{"compound": "NaKH2", "space_group": "R3m", "method": "DFT (r2SCAN)", "hole effective mass mh* harmonically averaged over directions [m₀]": 1.329}